Computed values

formula, symmetry, system, method, remark, result
BaAg2GeTe4, "I222, no. 23", -, r2SCAN+rVV10, -, B/G 2.40; compressional wave velocity 2.77 km/s; S-wave velocity VS 1.43 km/s; average sound velocity 1.61 km/s; θD 151 K; minimum lattice thermal conductivity κ_min 0.31 W m-1 K-1
Hf2ZrTaS8, "Cm, no. 8", "As substitutional on S (AsS) (site 6 of 8), site fraction 1/16", PET-OMat-S (machine-learned potential), doubtful: it includes the strain energy of another functional's geometry, substitutional energy 1.8 eV